First-principles data

Crystal  Symmetry  Theory  Sizes of the largest moments within atomic spheres (Mn) [μB]
Ge1 Mg1 Mn1 O4  Imma, orthorhombic  DFT-HSE06  4.18